{"formula": "monoclinic AlCl3", "sg": "C2/m", "xc": "r2SCAN+rVV10", "monolayer strain on release from the crystal [%]": 0.0, "interlayer distance in the bulk crystal [Å]": 5.81, "nearest atom-pair distance across the interlayer gap [Å]": 3.65}
{"formula": "V2Re", "sg": "P-3m1", "xc": "DFT (r2SCAN)", "crystal density [g/cm³]": 11.78, "E_compound − E_competing phases [meV per atom]": 9, "cohesive energy [eV per atom]": 6.01, "electronic density of states at the Fermi level N(EF) [per eV per atom]": 0.50}
{"formula": "monoclinic HfZrTiNi3PdAs4", "sg": "Pm", "case": "hole transport", "xc": "HSE06+SOC", "Seebeck coefficient S at room temperature and doping concentration 1e+18 cm⁻³ [μV K⁻¹]": -5, "Seebeck coefficient S at room temperature and doping concentration 1e+19 cm⁻³ [μV K⁻¹]": -4, "Seebeck coefficient S at room temperature and doping concentration 1e+20 cm⁻³ [μV K⁻¹]": 2, "Seebeck coefficient S at room temperature and doping concentration 1e+21 cm⁻³ [μV K⁻¹]": 24}
{"formula": "tetragonal YAlGe2", "sg": "I4/mmm", "xc": "DFT (r2SCAN)", "average interband ε₂ between 800 and 2500 nm": 27}
{"formula": "amorphous Ge41Sb27S32", "xc": "r2SCAN+rVV10", "remark": "a learned potential made the glass", "mass per unit volume [g/cm³]": 4.671, "elastic modulus [GPa]": 38.604, "average atomic coordination": 3.173, "avg. bond length [Å]": 2.531, "formation energy per atom [eV per atom]": -0.033}
{"formula": "CeMnFeGe2", "sg": "I-4m2", "xc": "r2SCAN+SOC", "net magnetization [μ_B/atom]": 1.05}
{"formula": "tetragonal FeCoPt", "sg": "I4mm", "xc": "DFT (r2SCAN)", "iron site moment [Bohr magnetons]": 3.16, "cobalt site moment [Bohr magnetons]": 2.03, "platinum site moment [Bohr magnetons]": 0.42}
{"formula": "trigonal Rb2SeO3", "sg": "P321", "xc": "DFT (r2SCAN)", "avg. Bader charge (Rb) [e]": 0.87, "avg. Bader charge (Se) [e]": 1.93, "avg. Bader charge (O) [e]": -1.22}
{"formula": "orthorhombic Li2AgBrCl2", "sg": "Cmc21", "xc": "DFT (r2SCAN)", "electric field gradient Vzz at Li [×10²¹ V/m²]": 0.033, "(Vxx − Vyy)/Vzz at the Li site": 0.05, "Li quadrupolar coupling magnitude [MHz]": 0.032, "highest ν_NQR(Li) [MHz]": 0.016, "electric field gradient Vzz at Ag [×10²¹ V/m²]": 2.00, "(Vxx − Vyy)/Vzz at the Ag site": 0.67}
{"formula": "rhombohedral YFe", "sg": "R-3m", "xc": "r2SCAN+rVV10", "imaginary part of the interband dielectric function at 0.5 eV": 27, "imaginary part of the interband dielectric function at 0.75 eV": 27, "imaginary part of the interband dielectric function at 1 eV": 21, "imaginary part of the interband dielectric function at 1.25 eV": 23, "imaginary part of the interband dielectric function at 1.5 eV": 18, "imaginary part of the interband dielectric function at 2 eV": 18}
{"formula": "monoclinic RbKIn2Cl4", "sg": "P2/m", "xc": "r2SCAN+rVV10", "electron m* (∥ c) [m_0]": 0.46, "b-axis electron effective mass [m_0]": 0.47, "me* (⊥ bc) [m_0]": 0.64}
{"formula": "In0.625Al0.375As/In0.4375Ga0.5625As0.875P0.125 on InP(001)", "xc": "HSE06+SOC", "conduction band offset ΔEc (positive if lower in In0.625Al0.375As) [eV]": -0.267, "valence band offset ΔEv (positive if lower in In0.4375Ga0.5625As0.875P0.125) [eV]": -0.161, "calculated bandgap of In0.625Al0.375As [eV]": 1.149, "calculated bandgap of In0.4375Ga0.5625As0.875P0.125 [eV]": 0.720}